Calculated properties

When triclinic SeO (P1) is calculated with r2SCAN+rVV10, the net magnetic moment is 0.00 μB/formula unit.

When rhombohedral HgGa4Sb4Te (R3m) is calculated with r2SCAN+rVV10, the net magnetic moment is 0.00 μB/formula unit.

We ran PBEsol on Pd4Co3Sn2 (C2/m) (remark: another spin order may be lower) and found that its net magnetic moment is 4.95 μB/formula unit.

When orthorhombic PuNiC2 (Amm2) is calculated with rVV10 (remark: other calculations of this phase find no net moment), the net magnetic moment is 5.36 μB/formula unit.

We ran r2SCAN on trigonal Ba4Sc14Zr7C14 (P-3) (remark: the magnetic order is undecided) and found that its net magnetic moment is 1.40 μB/formula unit.

When VMn (Pm-3m) is calculated with r2SCAN, the net magnetic moment is 0.21 μB/formula unit.

We ran r2SCAN+rVV10 on triclinic AuHf6Mo11O48 (P1) (remark: the magnetic order is undecided) and found that its net magnetic moment is 1.00 μB/formula unit.

We ran OFR2 on PrFe4P12 (Im-3) (remark: 4f moments left out) and found that its net magnetic moment is 0.00 μB/formula unit.